{"formula": "Ba-I", "xc": "DFT-PBEsol", "cell volume V (2 atoms) [Å³]": 117.0, "volume per atom [Å³]": 58.49}
{"formula": "BaMgSi", "sg": "P4/nmm", "xc": "DFT-PBEsol", "unit cell volume [Å³]": 163.3, "number of atoms in the cell": 6}
{"formula": "Hf3CN2", "sg": "P-62m", "xc": "PET-OMAD-S (machine-learned potential)", "unit-cell volume (Z = 1) [Å³]": 72.13, "volume per atom [Å³]": 12.02}
{"formula": "Pb2ZnO3", "sg": "Immm", "xc": "DFT (LDA)", "unit cell volume [Å³]": 176.3, "number of formula units Z": 2}
{"formula": "chalcopyrite ZnSnAs2", "xc": "DFT-r2SCAN", "cell volume (Z = 4) [Å³]": 404.6}
{"formula": "SrPb3F8", "sg": "Pm", "xc": "PBE0", "cell volume (12 atoms) [Å³]": 193.0, "volume per atom [Å³]": 16.08}
{"formula": "CoPd2", "sg": "Immm", "xc": "DFT-r2SCAN", "cell volume [Å³]": 83.22, "number of atoms in the cell": 6}
{"formula": "Pt5AgSi", "sg": "P4/mmm", "xc": "MS-PBEl", "unit cell volume (7 atoms) [Å³]": 107.4}
{"formula": "MnFePtPd5", "sg": "Pmmm", "xc": "DFT-PBE", "unit cell volume [Å³]": 119.1, "number of atoms in the cell": 8}
{"formula": "LiV8GaO16", "sg": "P-1", "xc": "PBE+U", "unit cell volume [Å³]": 303.9, "number of atoms in the cell": 26}
{"formula": "ordered Mo0.5W0.5Co2Ni", "sg": "Cmmm", "xc": "r2SCAN+rVV10", "conventional cell volume (16 atoms) [Å³]": 180.7, "volume per atom [Å³]": 11.29}
{"formula": "AgAlO2", "sg": "P63/mmc", "xc": "PET-OMat-S+D3(BJ) (machine-learned potential)", "conventional cell volume (8 atoms) [Å³]": 88.42}
{"formula": "Lu2PdAl6", "sg": "P-3m1", "xc": "PET-MAD-S 1.6 (machine-learned potential)", "unit cell volume (Z = 1) [Å³]": 162.7}
{"formula": "Ca8Cu2Ga", "sg": "Cm", "xc": "DFT-r2SCAN", "unit cell volume [Å³]": 690.8, "number of formula units Z": 2, "volume per atom [Å³]": 31.40}
{"formula": "BaO2", "sg": "Pa-3", "xc": "PET-MAD-S 1.6 (machine-learned potential)", "unit cell volume [Å³]": 229.2, "number of formula units Z": 4}
{"formula": "HfMnCo2Ir2Ga2", "sg": "P-4m2", "xc": "DFT-r2SCAN", "cell volume [Å³]": 110.6, "number of formula units Z": 1}